Calculated properties

BaTiAs2 [I-4m2]; DFT (r2SCAN); net spin moment 0.00 Bohr magnetons per atom
Mn₄CuC₂As [P6̄m2, hexagonal]; r2SCAN+rVV10; net spin moment 1.24 Bohr magnetons per atom
TaCoRu₂ [P4/mmm, tetragonal]; DFT (r2SCAN); net spin moment 0.00 Bohr magnetons per atom
ScTiOsO₆ [P321, trigonal]; r2SCAN+U; net spin moment 0.00 Bohr magnetons per atom